DFT results

When rhombohedral Ba3ScIrO6 in R-3c is calculated with r²SCAN, the main component Vzz of the EFG tensor at Ba is 11.9 ×10²¹ V/m², the quadrupole asymmetry parameter for barium is 0.05, the Ba quadrupolar coupling magnitude is 68.0 MHz, the highest Ba NQR frequency is 34.0 MHz, the main component Vzz of the EFG tensor at Sc is -5.74 ×10²¹ V/m² and the quadrupole asymmetry parameter for scandium is 0.00. When orthorhombic TiRhP in Pnma is calculated with r²SCAN, the main component Vzz of the EFG tensor at P is 1.10 ×10²¹ V/m² and the quadrupole asymmetry parameter for phosphorus is 0.68. When monoclinic ScPd8Bi2 in C2/m is calculated with r²SCAN, the main component Vzz of the EFG tensor at Sc is 0.77 ×10²¹ V/m², the quadrupole asymmetry parameter for scandium is 0.68, the Sc quadrupolar coupling magnitude is 4.07 MHz, the highest Sc NQR frequency is 0.830 MHz, the main component Vzz of the EFG tensor at Bi is -19.9 ×10²¹ V/m² and the quadrupole asymmetry parameter for bismuth is 0.12. When orthorhombic Na3SrEu2Sb2As in Amm2 is calculated with r2SCAN+rVV10, the main component Vzz of the EFG tensor at As is -2.20 ×10²¹ V/m², the quadrupole asymmetry parameter for arsenic is 0.85, the As quadrupolar coupling magnitude is 16.6 MHz and the highest As NQR frequency is 9.24 MHz. When orthorhombic La2AgAuZn4 in Amm2 is calculated with r²SCAN, the main component Vzz of the EFG tensor at Ag is 11.3 ×10²¹ V/m² and the quadrupole asymmetry parameter for silver is 0.38. We ran r2SCAN+U on hexagonal Ba3Mn2TiO9 in P63/mmc and found that its main component Vzz of the EFG tensor at Mn is -0.74 ×10²¹ V/m², its quadrupole asymmetry parameter for manganese is 0.00, its Mn quadrupolar coupling magnitude is 5.94 MHz, its highest Mn NQR frequency is 1.78 MHz, its main component Vzz of the EFG tensor at Ti is 1.02 ×10²¹ V/m² and its quadrupole asymmetry parameter for titanium is 0.00. When trigonal CaMgCu2Ge2 in P-3m1 is calculated with r²SCAN, the main component Vzz of the EFG tensor at Ca is -0.18 ×10²¹ V/m², the quadrupole asymmetry parameter for calcium is 0.00, the Ca quadrupolar coupling magnitude is 0.173 MHz, the highest Ca NQR frequency is 0.037 MHz, the main component Vzz of the EFG tensor at Mg is 0.47 ×10²¹ V/m² and the quadrupole asymmetry parameter for magnesium is 0.00. We ran r²SCAN on monoclinic Y2MgRh2 in C2/c and found that its main component Vzz of the EFG tensor at Y is 5.30 ×10²¹ V/m², its quadrupole asymmetry parameter for yttrium is 0.77, its main component Vzz of the EFG tensor at Mg is -2.29 ×10²¹ V/m², its quadrupole asymmetry parameter for magnesium is 0.25, its Mg quadrupolar coupling magnitude is 11.0 MHz and its highest Mg NQR frequency is 3.26 MHz. We ran r²SCAN on monoclinic CaAgVO4 in P21/m and found that its main component Vzz of the EFG tensor at Ag is -16.2 ×10²¹ V/m², its quadrupole asymmetry parameter for silver is 0.19, its main component Vzz of the EFG tensor at Ca is -1.04 ×10²¹ V/m², its quadrupole asymmetry parameter for calcium is 1, its Ca quadrupolar coupling magnitude is 1.02 MHz and its highest Ca NQR frequency is 0.196 MHz. We ran r²SCAN on hexagonal Hf4GaSiC2 in P-6m2 and found that its main component Vzz of the EFG tensor at Ga is -16.4 ×10²¹ V/m², its quadrupole asymmetry parameter for gallium is 0.00, its Ga quadrupolar coupling magnitude is 68.0 MHz, its highest Ga NQR frequency is 34.0 MHz, its main component Vzz of the EFG tensor at Si is -8.33 ×10²¹ V/m² and its quadrupole asymmetry parameter for silicon is 0.00. When monoclinic Y4GaTe2Se in P2/m is calculated with r2SCAN+rVV10, the main component Vzz of the EFG tensor at Ga is 0.93 ×10²¹ V/m², the quadrupole asymmetry parameter for gallium is 0.85, the Ga quadrupolar coupling magnitude is 3.84 MHz, the highest Ga NQR frequency is 2.14 MHz, the main component Vzz of the EFG tensor at Se is -2.27 ×10²¹ V/m² and the quadrupole asymmetry parameter for selenium is 0.34. When NaMnPuCl6 in P-31c is calculated with r2SCAN+U, the main component Vzz of the EFG tensor at Na is -0.032 ×10²¹ V/m², the quadrupole asymmetry parameter for sodium is 0.48, the Na quadrupolar coupling magnitude is 0.080 MHz, the highest Na NQR frequency is 0.041 MHz, the main component Vzz of the EFG tensor at Mn is 0.13 ×10²¹ V/m² and the quadrupole asymmetry parameter for manganese is 0.55. When Ag2Mg2SeO6 in C2/m is calculated with r²SCAN, the main component Vzz of the EFG tensor at Se is -8.20 ×10²¹ V/m² and the quadrupole asymmetry parameter for selenium is 0.02. When monoclinic TlZnGaBr4 in P21/m is calculated with r2SCAN+rVV10, the main component Vzz of the EFG tensor at Tl is -5.41 ×10²¹ V/m², the quadrupole asymmetry parameter for thallium is 0.07, the main component Vzz of the EFG tensor at Zn is -0.48 ×10²¹ V/m², the quadrupole asymmetry parameter for zinc is 0.50, the Zn quadrupolar coupling magnitude is 1.41 MHz and the highest Zn NQR frequency is 0.405 MHz. We ran r²SCAN on orthorhombic Cu2Ag2Au3 in Cmmm and found that its main component Vzz of the EFG tensor at Cu is -0.99 ×10²¹ V/m², its quadrupole asymmetry parameter for copper is 0.15, its Cu quadrupolar coupling magnitude is 5.29 MHz, its highest Cu NQR frequency is 2.66 MHz, its main component Vzz of the EFG tensor at Ag is -1.86 ×10²¹ V/m² and its quadrupole asymmetry parameter for silver is 0.90. When orthorhombic LaNiGa in Pnma is calculated with r²SCAN, the main component Vzz of the EFG tensor at La is -7.65 ×10²¹ V/m², the quadrupole asymmetry parameter for lanthanum is 0.92, the La quadrupolar coupling magnitude is 38.1 MHz, the highest La NQR frequency is 7.43 MHz, the main component Vzz of the EFG tensor at Ni is 1.71 ×10²¹ V/m² and the quadrupole asymmetry parameter for nickel is 0.18. We ran r²SCAN on triclinic Li10ZnP4S16 in P1 and found that its main component Vzz of the EFG tensor at Zn is -2.55 ×10²¹ V/m², its quadrupole asymmetry parameter for zinc is 0.66, its Zn quadrupolar coupling magnitude is 7.52 MHz and its highest Zn NQR frequency is 2.10 MHz. When orthorhombic LaCu3 in Pmmn is calculated with r²SCAN, the main component Vzz of the EFG tensor at La is -6.13 ×10²¹ V/m², the quadrupole asymmetry parameter for lanthanum is 0.03, the La quadrupolar coupling magnitude is 30.6 MHz and the highest La NQR frequency is 6.55 MHz. We ran r²SCAN on La3RhIn3Pb2 in P-62m and found that its main component Vzz of the EFG tensor at La is -2.29 ×10²¹ V/m², its quadrupole asymmetry parameter for lanthanum is 0.73, its La quadrupolar coupling magnitude is 11.4 MHz, its highest La NQR frequency is 2.30 MHz, its main component Vzz of the EFG tensor at Rh is 1.63 ×10²¹ V/m² and its quadrupole asymmetry parameter for rhodium is 0.00. We ran r2SCAN+rVV10 on orthorhombic Ba4AgI5 in Immm and found that its main component Vzz of the EFG tensor at Ag is -11.0 ×10²¹ V/m² and its quadrupole asymmetry parameter for silver is 0.71. We ran r²SCAN on HfCuGa in P63/mmc and found that its main component Vzz of the EFG tensor at Hf is -25.0 ×10²¹ V/m², its quadrupole asymmetry parameter for hafnium is 0.00, its Hf quadrupolar coupling magnitude is 2036 MHz, its highest Hf NQR frequency is 436 MHz, its main component Vzz of the EFG tensor at Cu is 2.26 ×10²¹ V/m² and its quadrupole asymmetry parameter for copper is 0.00. When monoclinic BaErF5 in C2/c is calculated with r²SCAN, the main component Vzz of the EFG tensor at Ba is 5.45 ×10²¹ V/m², the quadrupole asymmetry parameter for barium is 0.82, the Ba quadrupolar coupling magnitude is 31.1 MHz and the highest Ba NQR frequency is 17.2 MHz. When Sc2CoAu in P4/mmm is calculated with r²SCAN, the main component Vzz of the EFG tensor at Sc is 0.35 ×10²¹ V/m², the Sc quadrupolar coupling magnitude is 1.89 MHz, the highest Sc NQR frequency is 0.394 MHz, the main component Vzz of the EFG tensor at Co is -2.37 ×10²¹ V/m² and the quadrupole asymmetry parameter for cobalt is 0.00. When orthorhombic Pd14AuAl in Amm2 is calculated with r²SCAN, the main component Vzz of the EFG tensor at Al is -0.73 ×10²¹ V/m², the quadrupole asymmetry parameter for aluminum is 0.96, the Al quadrupolar coupling magnitude is 2.58 MHz and the highest Al NQR frequency is 0.688 MHz.